[r2SCAN] SiSn (space group C2), neutral Si vacancy (site 1 of 3), 30-atom cell (remark: doubtful: a label or description may not fit the structure that was computed): mean outward NN displacement Δr around the defect = -0.449 angstrom
[r2SCAN+rVV10] amorphous Hf48Y33Si19 oxide (remark: a learned potential made the glass; this method failed its lab check; its conductivities tend to be low): k_AF (T = 300 K) = 0.762 W/(m·K), thermal diffusivity α at 300 K = 0.326 mm²/s
[r2SCAN] barium magnesium hydride Ba2Mg3H10 (space group #12), 300 K: frequency below which phonons contribute 50% of κ_L = 46 1/cm, frequency below which phonons contribute 90% of κ_L = 215 1/cm
[MN15-L] molybdenum chromium palladium nitride Mo2CrPdN (space group #123) (remark: doubtful): net magnetic moment μ = 0.2 μB/atom
[r2SCAN+rVV10] Ge2AlTaO6 (space group R-3), R-3 order with 0% unlike pairs (remark: doubtful: it includes the strain energy of another functional's geometry): E_f = -2.2 eV/atom
[r2SCAN+U+rVV10] indium vanadium bromide InVBr3 (space group #62): mean V spin magnetic moment including the spin polarization it induces = 3 Bohr magnetons
[r2SCAN] lithium niobium oxide Li8Nb2O9 (space group #2): E_f = -2.5 eV/atom
[r2SCAN+rVV10] TiW(110) [bcc (110)]/BP(110) stack: shortest interatomic distance across the interface = 2.25 angstrom, interface dipole = -0.446 eV
[r2SCAN shifted to the HSE06 gap] NaSr3SbO6 (space group #167): photon energy at which the direct absorption coefficient reaches 1 μm⁻¹ = 5.27 eV, calculated excess of the optical onset over the energy gap = 0.45 eV, photon energy at which the direct absorption coefficient reaches 10 μm⁻¹ = 5.95 eV, absorption coefficient at 589 nm from direct transitions = 0.00 per μm, limiting efficiency of a 0.5-micrometre-thick solar cell based on the direct absorption spectrum = 0.0 %
[r2SCAN+rVV10] SnNbSe2 (space group P-6m2): E_f = -0.8 eV/atom
[r2SCAN] L21 FeCo2Ge, uniaxial [110] strain of -1.2%: lowest zone-center optical phonon frequency (negative if imaginary) = 213.9 1/cm
[r2SCAN+rVV10 with HSE06 band edges] BaF2(111) with an AlP(110) overlayer: valence band discontinuity ΔE_v (positive if higher in AlP) = 5.36 eV, conduction band discontinuity ΔE_c (positive if higher in AlP) = -1.21 eV
[HSE06 + spin-orbit coupling] CdZnTe2 (space group R3m): intrinsic S at T = 900 K (DOS scattering model) = -774 uV/K
[r2SCAN] Ba2Zr7O16 (space group R-3), (10-11) surface, ending in Zr over O: displacement of surface zirconium atoms away from the middle of the slab = -0.47 angstrom
[r2SCAN] ZrPt5 intermetallic (space group #65): lowest zone-center optical phonon frequency (negative if imaginary) = 89.73 1/cm
[r2SCAN] CaYO4 (space group Cm): E_f = -2.6 eV/atom
[MACE-MPA-0 (machine-learned potential)] lead magnesium tin telluride PbMgSnTe3 (space group #44): lowest zone-center optical phonon frequency (negative if imaginary) = -44.35 1/cm
[HSE06] orthorhombic-I ZrO2 (space group #61), Zr-site Nb (NbZr): (+1/0) level relative to the valence band maximum = 3.74 eV, (+1/0) level's depth below the conduction band minimum = 1.63 eV, (0/-1) level relative to the valence band maximum = 4.33 eV, (0/-1) level's depth below the conduction band minimum = 1.05 eV
[r2SCAN] Sc4Ag2ZnIn intermetallic (space group #166): η_Q(In) = 0.00, size of the In NMR quadrupolar coupling C_Q = 13.1 MHz, highest zero-field quadrupole resonance frequency of the In nuclei = 2.18 MHz
[r2SCAN] Zn(NO3)2 (space group Pa-3): mean force-constant self-term for Zn = 111 N/m, mean force-constant self-term for N = 953 N/m, mean force-constant self-term for O = 399 N/m
[HSE06] cerium neptunium sulfide CeNp3S4 (space group #65): calculated bandgap = 0.0 eV
[r2SCAN+rVV10] IrICl2 (space group #2): ΔE_hull = 12 meV per atom, atomization energy per atom = 3.49 eV/atom, density = 6.23 g/cc, formation energy with SOC = -0.564 eV/atom
[r2SCAN+rVV10] Cu2HgSiTe4(001)/InBr(010) stack: work of separation per unit area = 0.388 J/m^2, shortest interatomic distance across the interface = 2.63 angstrom, interface dipole = 0.413 eV
[HSE06] KNaEuNbO5 (space group #129), (100) surface, 5.6-Å-thick slab: calculated bandgap = 3.6 eV
[r2SCAN] yttrium gold indium germanide Y3AuIn3Ge2 (space group #189): E_f = -0.7 eV/atom
[r2SCAN+U] KFeF4 (space group Cmcm): electron density-of-states effective mass = 33 m0, N_C (300 K) = 4.8e+21 cm^-3, CB1–CB2 separation within the CBM spin channel = 0.00 eV, m_h* = 4.7 m0, hole DOS effective mass = 6.7 m0, hole effective density of states (Nv) at 300 K = 4.4e+20 cm^-3
[r2SCAN] Sc8C4O (space group R-3m): ρλ product along the least favorable axis = 145 ×10⁻¹⁶ Ω m²
[r2SCAN+U] SrCo2(PO4)2 (space group P-1), neutral Co vacancy, site 2i at 0.38 0.11 0.41, Co-rich: formation enthalpy = 4.4 eV
[r2SCAN] Yb2Cu(BO3)2 (space group #12): Yb 5d contribution to N(E_F) in states per eV per Yb atom = 0.020, Yb 4f contribution to N(E_F) in states per eV per Yb atom = 5.03, Cu 3d contribution to N(E_F) in states per eV per Cu atom = 0.98, B 2p contribution to N(E_F) in states per eV per B atom = 0.007, O 2p contribution to N(E_F) in states per eV per O atom = 0.076
[r2SCAN] farringtonite (Mg3(PO4)2), 300 K: median heat-carrier MFP = 27 nm, median speed of heat-carrying phonons = 3.6 km/s, median lifetime of heat-carrying phonons = 7.0 ps
[r2SCAN+U+rVV10] francium cobalt chloride Fr3Co2Cl8 (space group #166): average QTAIM atomic volume of Fr = 42.0 Å3, average QTAIM atomic volume of Co = 12.0 Å3, average QTAIM atomic volume of Cl = 34.4 Å3
[PBEsol] LaMnNP (space group P4/nmm), no spin: V/N = 14 Å3/atom